We ran PBE+D3(BJ) on a nanosheet of ordered InSe0.5S0.5 in P3m1 (1-layer) and found that its energy of cleavage is 0.30 J m⁻². We ran optB88-vdW on a nanosheet of ordered Hf0.5Zr0.5STe in Pm (2-layer slab) and found that its energy of cleavage is 0.38 J m⁻². We ran PBE+D3(BJ) on a sheet of WSSe in R3m (1 layer) and found that its energy of cleavage is 0.59 J m⁻². When a nanosheet of ordered In0.5Ga0.5Se0.5Te0.5 in P3m1 (1-layer) is calculated with PBE+D3(BJ), the energy of cleavage is 0.43 J m⁻². When a sheet of SnPtS4 in C2/m (4 layers) is calculated with PBE+D3(BJ), the energy of cleavage is 0.40 J m⁻². When a nanosheet of ordered Cd0.5Zn0.5Cl2 in C2/m (1-layer) is calculated with PBE+D3(BJ), the energy of cleavage is 0.19 J m⁻². We ran MACE-MPA-0+D3(BJ) (machine-learned potential) on a sheet of InGaSSe in P63mc (1 layer) and found that its energy of cleavage is 0.28 J m⁻². When a nanosheet of brucite-type H2FeO2 (1-layer) is calculated with rev-vdW-DF2 (remark: doubtful), the energy of cleavage is 0.53 J m⁻². We ran PBE+D3(BJ) on a sheet of ZrSSe in P63mc (4 layers) and found that its energy of cleavage is 0.44 J m⁻². When a nanosheet of 1T-SnSSe (5-layer slab) is calculated with PBE+D3(BJ), the energy of cleavage is 0.37 J m⁻². We ran DFT (LDA) on a sheet of rhombohedral Bi2Se3 in R-3m (2 layers) and found that its energy of cleavage is 0.29 J m⁻². When a sheet of LaZrBr2 in R3m (3 layers) is calculated with PBE+D3(BJ), the energy of cleavage is 0.34 J m⁻². We ran PBE+D3(BJ) on a nanosheet of BiSbTe3 in R3m (3-layer slab) and found that its energy of cleavage is 0.48 J m⁻². We ran vdW-DF on a nanosheet of VSe2 in P-3m1 (3-layer slab) and found that its energy of cleavage is 0.28 J m⁻². We ran SevenNet-0+D3(BJ) (machine-learned potential) on a nanosheet of ordered In0.5Ga0.5S in P6_3mc (4-layer slab) and found that its energy of cleavage is 0.29 J m⁻². We ran PBE+D3(BJ) on a nanosheet of Bi2MnSe2Te2 in R-3m (2-layer slab) and found that its energy of cleavage is 0.43 J m⁻². When a nanosheet of SbOBr in P4/nmm (2-layer slab) is calculated with PET-OMAD-S+D3(BJ) (machine-learned potential), the energy of cleavage is 0.52 J m⁻². We ran optB88-vdW on a sheet of CuScAsCl in R3m (1 layer) and found that its energy of cleavage is 0.38 J m⁻². When a sheet of SbAsP2 in P1 (4 layers) is calculated with PBE+D3(BJ), the energy of cleavage is 0.72 J m⁻². We ran rev-vdW-DF2 on a nanosheet of ordered W0.5Mo0.5S2 in Pmmn (2-layer slab) and found that its energy of cleavage is 0.38 J m⁻². We ran PET-OMat-S+D3(BJ) (machine-learned potential) on a sheet of CdTeMoO6 in P-421m (2 layers) and found that its energy of cleavage is 0.54 J m⁻². When a nanosheet of HfSSe in P2/m (1-layer) is calculated with PET-OMAD-S+D3(BJ) (machine-learned potential), the energy of cleavage is 0.68 J m⁻². When a nanosheet of ScGe2SbSe5 in P3m1 (2-layer slab) is calculated with DFT (LDA), the energy of cleavage is 0.48 J m⁻². When a nanosheet of VWS4 in C2/m (2-layer slab) is calculated with r²SCAN+D3(BJ)-ATM, the energy of cleavage is 0.37 J m⁻².